DFT results

Yb4Mn2Sn5 in C2/m
functional: DFT (r2SCAN)
cell volume per atom: 25.3 Å³/atom